| formula | space group | functional | result |
|---|---|---|---|
| Y3NiPd2 | #11 | r²SCAN | plasma energy ħω_p 3.28 eV; Fermi-surface rms average of vF 3.56 ×10⁵ m/s; product of electrical resistivity ρ and carrier mean free path λ 17.5 ×10⁻¹⁶ Ω m²; ħω_p,min 2.74 eV; maximum plasma frequency 3.84 eV; ρ0λ along the best axis 13.3 ×10⁻¹⁶ Ω m² |
| PtVTe4 | #12 | r²SCAN+rVV10 | resistivity–mean free path product along the worst axis 56.2 ×10⁻¹⁶ Ω m²; transport spin polarization -17 % |